Simulation summary

formula; space group; theory; formation energy per atom [eV/atom]; measured
Ba2N2Br; C2/c; r2SCAN; -1.4; -
KNaS2O7; P-1; r2SCAN; -1.8; -
BiInTe2; R-3m; r²SCAN+rVV10; -0.3; -
Ti3GaN4; Pm-3m; PET-OMAD-S (machine-learned potential); -1.4; -
BaMg4Ga2Sn; P4/mmm; r2SCAN; -0.3; -
Pb5Bi2Te8; P-3m1; r²SCAN+rVV10; -0.4; -
BaSnS3; Pnma; r²SCAN+rVV10; -1.4; -
orthorhombic silicon phosphide; -; r2SCAN; -0.2; formation enthalpy -62 kJ/mol (298 K, relative to white phosphorus)
Rb2HgSe; Fm-3m; PBEsol; -0.7; -
pyrite-type ruthenium ditelluride; -; BEEF-vdW; -0.3; formation enthalpy -179 kJ/mol (pyrite type, 298 K)
Sr2PdAu3Sn4; P-4m2; r2SCAN; -0.6; -
Cs3Ce2US6; C2/m; r²SCAN+rVV10; -2.0; -
PtAu2O5; P-1; r2SCAN; -0.3; -
BaMg4Pd; Pmma; r2SCAN; -0.3; -
LuCo5P3; Pnma; r2SCAN; -0.8; -
AuCoS2; P2/c; PBEsol; -0.4; -